First-principles data

r2SCAN shifted to the HSE06 gap + spin-orbit coupling predicts that YOI (P4/nmm) has a refractive index at 589 nm (across c) of 2.23 and a refractive index at 589 nm (along c) of 2.09.

r2SCAN shifted to the HSE06 gap gives Sr₂CeZnS₅ (Cmc2₁) a refractive index at 589 nm (along a) of 2.66, a refractive index at 589 nm (along b) of 2.68 and a refractive index at 589 nm (along c) of 2.50.

r2SCAN+U shifted to the HSE06 gap predicts that LuWO₄ (I4₁/a) has a refractive index at 589 nm (across c) of 2.32 and a refractive index at 589 nm (along c) of 2.20.

r2SCAN shifted to the HSE06 gap predicts that Al(H₂PO₂)₃ (C2/c) has a refractive index at 589 nm (at 32° from c) of 1.59, a refractive index at 589 nm (along b) of 1.60 and a refractive index at 589 nm (at 52° from a) of 1.62.

r2SCAN+rVV10 shifted to the HSE06 gap predicts that BaCa₂PbCl₈ (P2/m) has a refractive index at 589 nm (at 3° from c) of 1.77, a refractive index at 589 nm (nearly perpendicular to the bc plane) of 1.80 and a refractive index at 589 nm (along b) of 1.81.

r2SCAN+rVV10 shifted to the HSE06 gap gives Rb₃Pb₂Br₅Cl₂ (I4/mmm) a refractive index at 589 nm (across c) of 2.11 and a refractive index at 589 nm (along c) of 1.92.

r2SCAN+rVV10 shifted to the HSE06 gap predicts that Rb₂AgCdCl₅ (Cmc2₁) has a refractive index at 589 nm (along a) of 1.77, a refractive index at 589 nm (along b) of 1.77 and a refractive index at 589 nm (along c) of 1.76.

r2SCAN+rVV10 shifted to the HSE06 gap predicts that LuCmSe₃ (Cmcm) has a refractive index at 589 nm (along a) of 3.54, a refractive index at 589 nm (along b) of 3.17 and a refractive index at 589 nm (along c) of 3.12.